DFT results

In4N3As (Pm) was studied in r2SCAN meta-GGA, where its cell volume equals 146.1 Å³ and its number of formula units Z equals 1.
monoclinic Ta3Zr2C5 (C2/m) was studied in DFT (PBEsol), where its cell volume (Z = 2) equals 231.8 Å³.
NaIn2I3 (Immm) was studied in DFT (PBEsol), where its cell volume (12 atoms) equals 450.4 Å³.
Within r2SCAN meta-GGA, monoclinic Zn3BaGe2 (C2/m) is found to have a cell volume of 502.8 Å³, a number of atoms in the cell of 24 and a volume per atom of 20.95 Å³.
Within HSE06 hybrid DFT, triclinic strontium monohydrogen phosphate (P1) is found to have a cell volume (28 atoms) of 348.3 Å³.
rhombohedral Bi2BaB2O7 (R32) was studied in MACE-MPA-0+D3(BJ) (machine-learned potential), where its cell volume (hexagonal axes, 36 atoms) equals 528.9 Å³ and its volume per atom equals 14.69 Å³.
Within PW91, orthorhombic Al2GaP3 (Imm2) is found to have a cell volume (Z = 2) of 251.8 Å³ and a volume per atom of 20.99 Å³.
rhombohedral cesium bromodichloride (R-3m) was studied in r²SCAN+rVV10, where its cell volume (hexagonal axes) equals 382.0 Å³ and its number of formula units Z equals 3.
Fe2Co12P7 (P-6) was studied in r2SCAN meta-GGA, where its cell volume (Z = 1) equals 229.9 Å³ and its volume per atom equals 10.95 Å³.
hexagonal Al2Cu3W (P63/mmc) was studied in DFT (PBEsol), where its cell volume equals 157.2 Å³, its number of formula units Z equals 2 and its volume per atom equals 13.10 Å³.
Within r2SCAN meta-GGA, tetragonal AlGaMgO4 (P4122) is found to have a cell volume (28 atoms) of 271.9 Å³.
cubic Co3FeGe (P213) was studied in r2SCAN meta-GGA, where its cell volume equals 235.8 Å³, its number of atoms in the cell equals 20 and its volume per atom equals 11.79 Å³.